{"formula": "Ga1 La1 Ni1 P1 Rh1", "sg": "P4/nmm, #129", "xc": "r²SCAN", "interband ε2 (0.5 eV)": 64, "interband ε2 (0.75 eV)": 31, "interband ε2 (1 eV)": 25, "interband ε2 (1.25 eV)": 26, "interband ε2 (1.5 eV)": 21, "interband ε2 (2 eV)": 15}
{"formula": "Ni1 Pt1 Ta2", "sg": "P4mm, #99", "xc": "r²SCAN", "interband ε2 (3 eV)": 21, "interband ε2 (5 eV)": 16}
{"formula": "Sb5 Y3 Zr1", "sg": "P6₃/mcm, #193", "xc": "r²SCAN+rVV10", "interband ε2 (3 eV)": 17, "interband ε2 (5 eV)": 9.6}
{"formula": "CuSeF", "sg": "Pmn21", "xc": "r²SCAN", "interband ε2 (0.5 eV)": 40, "interband ε2 (0.75 eV)": 40, "interband ε2 (1 eV)": 31, "interband ε2 (1.25 eV)": 15, "interband ε2 (1.5 eV)": 13, "interband ε2 (2 eV)": 11}
{"formula": "Sr2MgAg3", "sg": "Fmmm", "xc": "r²SCAN", "interband ε2 (0.5 eV)": 37, "interband ε2 (0.75 eV)": 15, "interband ε2 (1 eV)": 13, "interband ε2 (1.25 eV)": 20, "interband ε2 (1.5 eV)": 15, "interband ε2 (2 eV)": 10}
{"formula": "Ti2CTe2", "sg": "P-3m1", "xc": "r²SCAN+rVV10", "interband ε2 (0.5 eV)": 24, "interband ε2 (0.75 eV)": 28, "interband ε2 (1 eV)": 44, "interband ε2 (1.25 eV)": 31, "interband ε2 (1.5 eV)": 6.9, "interband ε2 (2 eV)": 13}
{"formula": "Al4 Ta5", "sg": "P6₃/mcm, #193", "xc": "r²SCAN", "interband ε2 (0.5 eV)": 57, "interband ε2 (0.75 eV)": 50, "interband ε2 (1 eV)": 40, "interband ε2 (1.25 eV)": 36, "interband ε2 (1.5 eV)": 29, "interband ε2 (2 eV)": 20}
{"formula": "Cr3Si-type Ti₃Hg", "xc": "r²SCAN", "interband ε2 (3 eV)": 12, "interband ε2 (5 eV)": 6.5}
{"formula": "Al4 Ni2 Pd1 Ru1", "sg": "R3̄m, #166", "xc": "r²SCAN", "interband ε2 (0.5 eV)": 41, "interband ε2 (0.75 eV)": 32, "interband ε2 (1 eV)": 36, "interband ε2 (1.25 eV)": 38, "interband ε2 (1.5 eV)": 22, "interband ε2 (2 eV)": 11}
{"formula": "MgAl", "sg": "P4/mmm", "xc": "r²SCAN", "interband ε2 (0.5 eV)": 7.6, "interband ε2 (0.75 eV)": 5.7, "interband ε2 (1 eV)": 13, "interband ε2 (1.25 eV)": 24, "interband ε2 (1.5 eV)": 45, "interband ε2 (2 eV)": 38}
{"formula": "Ag1 Au1 Mg4 Rh2", "sg": "R3̄m, #166", "xc": "r²SCAN", "interband ε2 (0.5 eV)": 81, "interband ε2 (0.75 eV)": 21, "interband ε2 (1 eV)": 14, "interband ε2 (1.25 eV)": 14, "interband ε2 (1.5 eV)": 13, "interband ε2 (2 eV)": 9.7}
{"formula": "Sc8GeAs3Se4", "sg": "R-3m", "xc": "r²SCAN", "interband ε2 (3 eV)": 8.5, "interband ε2 (5 eV)": 9.2}
{"formula": "Ga1 Rh4 Si1 Zn2", "sg": "P4/mmm, #123", "xc": "r²SCAN", "interband ε2 (3 eV)": 12, "interband ε2 (5 eV)": 4.4}
{"formula": "Ni1 Sn1 Te1", "sg": "Pmn2₁, #31", "xc": "r²SCAN", "interband ε2 (3 eV)": 19, "interband ε2 (5 eV)": 7.6}
{"formula": "La2 Pd4 Sn1 Zn3", "sg": "P4̄m2, #115", "xc": "r²SCAN", "interband ε2 (3 eV)": 8.7, "interband ε2 (5 eV)": 5.1}
{"formula": "Ru4 Sc3 W1", "sg": "R3̄m, #166", "xc": "r²SCAN", "interband ε2 (0.5 eV)": 17, "interband ε2 (0.75 eV)": 19, "interband ε2 (1 eV)": 16, "interband ε2 (1.25 eV)": 22, "interband ε2 (1.5 eV)": 33, "interband ε2 (2 eV)": 30}
{"formula": "Cu1 Mg4 Rh3", "sg": "I4/mmm, #139", "xc": "r²SCAN", "interband ε2 (3 eV)": 8.6, "interband ε2 (5 eV)": 5.0}
{"formula": "Cu2 La2 Zn15", "sg": "R3̄m, #166", "xc": "r²SCAN", "interband ε2 (0.5 eV)": 124, "interband ε2 (0.75 eV)": 61, "interband ε2 (1 eV)": 44, "interband ε2 (1.25 eV)": 36, "interband ε2 (1.5 eV)": 30, "interband ε2 (2 eV)": 26}
{"formula": "VCr2Ir3", "sg": "Cmmm", "xc": "r²SCAN", "interband ε2 (3 eV)": 27, "interband ε2 (5 eV)": 9.8}
{"formula": "Cu3 Ga1 Sr2", "sg": "Fmmm, #69", "xc": "r²SCAN", "interband ε2 (0.5 eV)": 90, "interband ε2 (0.75 eV)": 43, "interband ε2 (1 eV)": 25, "interband ε2 (1.25 eV)": 22, "interband ε2 (1.5 eV)": 23, "interband ε2 (2 eV)": 7.8}
{"formula": "IrAu2Sn4", "sg": "C2/m", "xc": "r²SCAN", "interband ε2 (3 eV)": 16, "interband ε2 (5 eV)": 5.7}
{"formula": "Ba2 Ga1 Pd6 Si1", "sg": "C2/m, #12", "xc": "r²SCAN", "interband ε2 (0.5 eV)": 44, "interband ε2 (0.75 eV)": 30, "interband ε2 (1 eV)": 19, "interband ε2 (1.25 eV)": 17, "interband ε2 (1.5 eV)": 18, "interband ε2 (2 eV)": 17}
{"formula": "Au1 In3 Pd5", "sg": "P6₃/mcm, #193", "xc": "r²SCAN", "interband ε2 (0.5 eV)": 90, "interband ε2 (0.75 eV)": 52, "interband ε2 (1 eV)": 34, "interband ε2 (1.25 eV)": 18, "interband ε2 (1.5 eV)": 12, "interband ε2 (2 eV)": 9.6}
{"formula": "Fe4 Mn1", "sg": "I4/m, #87", "xc": "r²SCAN", "interband ε2 (0.5 eV)": 42, "interband ε2 (0.75 eV)": 29, "interband ε2 (1 eV)": 28, "interband ε2 (1.25 eV)": 20, "interband ε2 (1.5 eV)": 16, "interband ε2 (2 eV)": 15}
{"formula": "Ag6 Ga2 Y1", "sg": "P4/mmm, #123", "xc": "r²SCAN", "interband ε2 (3 eV)": 7.5, "interband ε2 (5 eV)": 5.5}
{"formula": "SrCaSi", "sg": "P-62m", "xc": "r²SCAN", "interband ε2 (3 eV)": 9.0, "interband ε2 (5 eV)": 3.7}
{"formula": "C2 Ga1 Nb4", "sg": "R3̄m, #166", "xc": "r²SCAN", "interband ε2 (3 eV)": 15, "interband ε2 (5 eV)": 12}
{"formula": "Al1 Cu2 Ga2 Sr1", "sg": "Cmcm, #63", "xc": "r²SCAN", "interband ε2 (3 eV)": 17, "interband ε2 (5 eV)": 5.6}
{"formula": "Ir3 Y1 Zr2", "sg": "P4/mmm, #123", "xc": "r²SCAN", "interband ε2 (3 eV)": 13, "interband ε2 (5 eV)": 12}
{"formula": "rock-salt HgTe", "sg": "Fm3̄m, #225", "xc": "r²SCAN+rVV10", "interband ε2 (0.5 eV)": 5.5, "interband ε2 (0.75 eV)": 1.3, "interband ε2 (1 eV)": 2.2, "interband ε2 (1.25 eV)": 2.2, "interband ε2 (1.5 eV)": 2.6, "interband ε2 (2 eV)": 30}
{"formula": "Ac2 In1 Tl1", "sg": "Fm3̄m, #225", "xc": "r²SCAN", "interband ε2 (3 eV)": 6.4, "interband ε2 (5 eV)": 3.5}
{"formula": "C1 In2 Ti6", "sg": "Fm3̄m, #225", "xc": "r²SCAN", "interband ε2 (0.5 eV)": 50, "interband ε2 (0.75 eV)": 38, "interband ε2 (1 eV)": 23, "interband ε2 (1.25 eV)": 22, "interband ε2 (1.5 eV)": 27, "interband ε2 (2 eV)": 25}